Compound & Space group & Case & Method & Result \\
\hline
hexagonal Zr5GaSb3 & P63/mcm, #193 & - & ab initio molecular dynamics (r2SCAN, at a learned potential's melting point) & ΔH_fus (AIMD) 363.6 kJ/mol; relative volume change upon fusion 12.1 %; AIMD crystal volume at the calculated melting temperature 22.83 Å^3/atom; mass density of the liquid phase from first-principles molecular dynamics at the computed melting point 6.42 g/cm³; atom-averaged self-diffusivity of the melt at the predicted melting point from first-principles molecular dynamics 1.8 10⁻⁵ cm²/s; electronic DOS at EF of the melt from ab initio molecular dynamics at the calculated melting temperature 0.84 per eV and atom \\
orthorhombic CaPdBi & Pnma, #62 & - & ab initio molecular dynamics (r2SCAN, at a learned potential's melting point) & ΔH_fus (AIMD) 56.4 kJ/mol; relative volume change upon fusion 6.9 %; AIMD crystal volume at the calculated melting temperature 26.25 Å^3/atom; mass density of the liquid phase from first-principles molecular dynamics at the computed melting point 7.01 g/cm³; atom-averaged self-diffusivity of the melt at the predicted melting point from first-principles molecular dynamics 1.3 10⁻⁵ cm²/s; electronic DOS at EF of the melt from ab initio molecular dynamics at the calculated melting temperature 0.42 per eV and atom \\
Ca5Ge3 & I4/mcm & - & ab initio molecular dynamics (r2SCAN, at a learned potential's melting point) & ΔH_fus (AIMD) 164.0 kJ/mol; relative volume change upon fusion 9.9 %; AIMD crystal volume at the calculated melting temperature 29.67 Å^3/atom; mass density of the liquid phase from first-principles molecular dynamics at the computed melting point 2.66 g/cm³; atom-averaged self-diffusivity of the melt at the predicted melting point from first-principles molecular dynamics 2.4 10⁻⁵ cm²/s; electronic DOS at EF of the melt from ab initio molecular dynamics at the calculated melting temperature 0.44 per eV and atom \\
hexagonal SrGa2 & P6/mmm, #191 & temperature: melting, phases: both & ab initio molecular dynamics (r2SCAN, at a learned potential's melting point) & ΔH_fus (AIMD) 80.7 kJ/mol; relative volume change upon fusion 8.2 %; mass density of the liquid phase from first-principles molecular dynamics at the computed melting point 4.19 g/cm³; atom-averaged self-diffusivity of the melt at the predicted melting point from first-principles molecular dynamics 3.7 10⁻⁵ cm²/s; electronic DOS at EF of the melt from ab initio molecular dynamics at the calculated melting temperature 0.52 per eV and atom; AIMD crystal volume at the calculated melting temperature 27.71 Å^3/atom \\
orthorhombic Nd3Bi7 & Immm, #71 & - & ab initio molecular dynamics (r2SCAN+rVV10, at a learned potential's melting point) & ΔH_fus (AIMD) 182 kJ/mol; relative volume change upon fusion 4.7 %; AIMD crystal volume at the calculated melting temperature 33.61 Å^3/atom; mass density of the liquid phase from first-principles molecular dynamics at the computed melting point 8.95 g/cm³; atom-averaged self-diffusivity of the melt at the predicted melting point from first-principles molecular dynamics 1.1 10⁻⁵ cm²/s; electronic DOS at EF of the melt from ab initio molecular dynamics at the calculated melting temperature 0.55 per eV and atom \\
tetragonal Tm2In3 & P4/m, #83 & - & ab initio molecular dynamics (r2SCAN, at a learned potential's melting point) & ΔH_fus (AIMD) 62.0 kJ/mol; relative volume change upon fusion 4.3 %; AIMD crystal volume at the calculated melting temperature 26.74 Å^3/atom; mass density of the liquid phase from first-principles molecular dynamics at the computed melting point 8.12 g/cm³; atom-averaged self-diffusivity of the melt at the predicted melting point from first-principles molecular dynamics 0.6 10⁻⁵ cm²/s; electronic DOS at EF of the melt from ab initio molecular dynamics at the calculated melting temperature 0.62 per eV and atom \\
DyZn & Pm-3m & - & ab initio molecular dynamics (r2SCAN, at a learned potential's melting point) & ΔH_fus (AIMD) 37.6 kJ/mol; relative volume change upon fusion 5.9 %; AIMD crystal volume at the calculated melting temperature 23.38 Å^3/atom; mass density of the liquid phase from first-principles molecular dynamics at the computed melting point 7.65 g/cm³; atom-averaged self-diffusivity of the melt at the predicted melting point from first-principles molecular dynamics 1.6 10⁻⁵ cm²/s; electronic DOS at EF of the melt from ab initio molecular dynamics at the calculated melting temperature 0.82 per eV and atom \\